Simulation summary

- HfNb2Se6 in P-31m: HSE06+D3(BJ) lowest ω_opt(Γ) (< 0 if imaginary) 91.54 cm^-1
- Cu2In3 in P-3m1: DFT-PBEsol lowest ω_opt(Γ) (< 0 if imaginary) 70.10 cm^-1
- strontium nitride in Ia-3: DFT-r2SCAN energy spacing of the two uppermost valence bands 0.00 eV
- LaNaO6Os in P312: DFT-r2SCAN energy spacing of the two uppermost valence bands 0.03 eV